Simulation summary

With r2SCAN+rVV10, we obtain for cubic TmMg (110) grown on orthorhombic AlGaN2 (100) [wurtzite (11-20)], fit 3 a shortest film–substrate distance of 2.17 Å and an interface dipole of -0.421 eV.
Calculations on cubic NaCl (100) grown on cubic Cu3NbS4 (100) with r2SCAN+rVV10 yield a shortest film–substrate distance of 2.40 Å.
With r2SCAN+rVV10, we obtain for cubic SrTl (110) grown on cubic PbTe (110) a shortest film–substrate distance of 3.23 Å.
Calculations on P-43m Cu3VSe4(110) on Fd-3m ZnAl2O4(110) with r2SCAN+rVV10 yield a shortest film–substrate distance of 2.03 Å.
With r2SCAN+rVV10, we obtain for F-43m GaAs(100) on I-42d CdSnP2(100), fit 3 a shortest cross-interface distance d_min of 2.34 Å.
Calculations on cubic Cu2O (110) grown on cubic CoCr2O4 (110) with r2SCAN+rVV10 yield a shortest film–substrate distance of 1.88 Å.
With r2SCAN+rVV10, we obtain for cubic ScAs (100) grown on monoclinic TiS3 (001) a shortest film–substrate distance of 3.11 Å and an interface dipole of -0.61 eV.
With r2SCAN+rVV10, we obtain for cubic RuAl (100) grown on cubic Ca4Al6O13 (100) a shortest film–substrate distance of 2.03 Å and an interface dipole of 1.86 eV.